According to r2SCAN meta-GGA, Ga4SnS7 [Pmn21] has a S 3p orbital occupancy per atom of 4.6 and an occupied S 3p band center relative to the valence band maximum of -2.32 eV.
At the r2SCAN meta-GGA level, tetragonal CrNi14Ga [P4/mmm] shows a Cr 3d orbital occupancy per atom of 5.0, a chromium 3d band centre (filled states only, Fermi level at zero) of -2.59 eV, a Ni 3d orbital occupancy per atom of 8.8, a nickel 3d band centre (filled states only, Fermi level at zero) of -2.27 eV, a Ga 4s orbital occupancy per atom of 1.3 and a gallium 4s band centre (filled states only, Fermi level at zero) of -7.93 eV.
At the r2SCAN meta-GGA level, Sc6Pd5Sn [Cmmm] shows a Sn 5p orbital occupancy per atom of 3.4 and a tin 5p band centre (filled states only, Fermi level at zero) of -2.92 eV.
According to r2SCAN meta-GGA, tetragonal AcMgZn2In [I-4m2] has an In 5s orbital occupancy per atom of 1.4, an indium 5s band centre (filled states only, Fermi level at zero) of -5.61 eV, an In 5p orbital occupancy per atom of 3.1 and an indium 5p band centre (filled states only, Fermi level at zero) of -2.24 eV.
According to r2SCAN meta-GGA, La2B3C2 [Cmmm] has a La 5d orbital occupancy per atom of 1.9, a lanthanum 5d band centre (filled states only, Fermi level at zero) of -2.90 eV, a La 4f orbital occupancy per atom of 0.2, a lanthanum 4f band centre (filled states only, Fermi level at zero) of -1.88 eV, a B 2p orbital occupancy per atom of 2.3 and a boron 2p band centre (filled states only, Fermi level at zero) of -4.41 eV.
According to r2SCAN meta-GGA, Y3FeAl3Sn2 [P-62m] has a Sn 5s orbital occupancy per atom of 1.2, a tin 5s band centre (filled states only, Fermi level at zero) of -7.85 eV, a Sn 5p orbital occupancy per atom of 3.0 and a tin 5p band centre (filled states only, Fermi level at zero) of -2.54 eV.
At the r²SCAN+U+rVV10 level, monoclinic Cr(SO4)2 [C2/m] shows a Cr 3d orbital occupancy per atom of 4.0, a chromium 3d band centre (filled states only, Fermi level at zero) of -2.98 eV, a S 3p orbital occupancy per atom of 1.2, a sulfur 3p band centre (filled states only, Fermi level at zero) of -6.52 eV, an O 2p orbital occupancy per atom of 4.7 and an oxygen 2p band centre (filled states only, Fermi level at zero) of -3.40 eV.
According to r2SCAN meta-GGA, tetragonal Ta2NbGa [P4/mmm] has a Ga 4p orbital occupancy per atom of 2.5 and a gallium 4p band centre (filled states only, Fermi level at zero) of -3.11 eV.
According to r2SCAN meta-GGA, orthorhombic LaNi5Al7 [Imm2] has an Al 3p orbital occupancy per atom of 2.3 and an aluminum 3p band centre (filled states only, Fermi level at zero) of -3.75 eV.
According to r2SCAN meta-GGA, orthorhombic SrAg4Ga2 [Cmmm] has an Ag 4d orbital occupancy per atom of 9.8, a silver 4d band centre (filled states only, Fermi level at zero) of -4.96 eV, a Ga 4s orbital occupancy per atom of 1.4, a gallium 4s band centre (filled states only, Fermi level at zero) of -6.59 eV, a Ga 4p orbital occupancy per atom of 2.8 and a gallium 4p band centre (filled states only, Fermi level at zero) of -2.46 eV.
According to r2SCAN meta-GGA, triclinic NaPr(SeO4)2 [P-1] has a Pr 5d orbital occupancy per atom of 1.1, an occupied Pr 5d band center relative to the valence band maximum of -3.12 eV, a Se 4p orbital occupancy per atom of 1.4, an occupied Se 4p band center relative to the valence band maximum of -5.26 eV, an O 2p orbital occupancy per atom of 4.9 and an occupied O 2p band center relative to the valence band maximum of -2.14 eV.
At the r²SCAN+U level, Cs2NpV3F12 [C2/m] shows a V 3d orbital occupancy per atom of 3.2, a vanadium 3d band centre (filled states only, Fermi level at zero) of -1.90 eV, a F 2p orbital occupancy per atom of 5.6 and a fluorine 2p band centre (filled states only, Fermi level at zero) of -6.43 eV.
According to r2SCAN meta-GGA, monoclinic Pd3In2Sb2 [P2_1/c] has a Sb 5s orbital occupancy per atom of 1.7, an antimony 5s band centre (filled states only, Fermi level at zero) of -9.37 eV, a Sb 5p orbital occupancy per atom of 3.2 and an antimony 5p band centre (filled states only, Fermi level at zero) of -3.06 eV.
According to r2SCAN meta-GGA, tetragonal Ti5Zn2Ga [I4/mmm] has a Ti 3d orbital occupancy per atom of 3.0, a titanium 3d band centre (filled states only, Fermi level at zero) of -1.37 eV, a Zn 3d orbital occupancy per atom of 9.9, a zinc 3d band centre (filled states only, Fermi level at zero) of -7.32 eV, a Ga 4s orbital occupancy per atom of 1.2 and a gallium 4s band centre (filled states only, Fermi level at zero) of -6.99 eV.
At the r²SCAN+U level, Cu4OF5 [P2/c] shows a Cu 3d orbital occupancy per atom of 9.3, an occupied Cu 3d band center relative to the valence band maximum of -3.94 eV, an O 2p orbital occupancy per atom of 5.2, an occupied O 2p band center relative to the valence band maximum of -4.60 eV, a F 2p orbital occupancy per atom of 5.7 and an occupied F 2p band center relative to the valence band maximum of -5.84 eV.
According to r²SCAN+rVV10, monoclinic Fr2MoO2S2 [C2/c] has a Mo 4d orbital occupancy per atom of 4.1, an occupied Mo 4d band center relative to the valence band maximum of -3.75 eV, an O 2p orbital occupancy per atom of 4.8, an occupied O 2p band center relative to the valence band maximum of -3.04 eV, a S 3p orbital occupancy per atom of 4.8 and an occupied S 3p band center relative to the valence band maximum of -1.23 eV.